DFT results

* Cs2KMo3F12 (R-3m): r²SCAN+U magnetisation 0.10 T
* Al2Ti7O15 (C2/m): r²SCAN magnetisation 0.15 T, spin polarisation at Fermi level 89 %
* orthorhombic perovskite CaVO3: r²SCAN magnetisation 0.22 T, spin polarisation at Fermi level 100 %
* Cs2LiFe3F12 (R-3m): r²SCAN+U magnetisation 0.21 T
* Co2Rh3Ir3 (Immm): r²SCAN magnetisation 0.52 T, spin polarisation at Fermi level -18 %
* CsKWF6 (P-31c, No. 163): r²SCAN+U magnetisation 0.11 T
* TiMnAu6 (C2/m, No. 12): r²SCAN magnetisation 0.40 T, spin polarisation at Fermi level -1 %
* RbCaNpCl6 (P-31c, No. 163): r²SCAN+rVV10 magnetisation 0.16 T